Calculated properties

Within r²SCAN, Ni substituting for Fe in Ta2CrFe (Fm-3m) (1 in 8) (remark: doubtful) is found to have an average DOS within approximately ±0.4 eV of the Fermi level of 0.509 states/eV per atom, a spin polarisation of the electronic states near the Fermi level of 22.61 %, a net μ$_{spin}$ per cell of 2.201 μB and a max. atomic spin moment m$_{s}$ of 0.808 μB. Within AM05, B$_{4}$Nb (C2/m) is found to have an average DOS within approximately ±0.4 eV of the Fermi level of 0.276 states/eV per atom.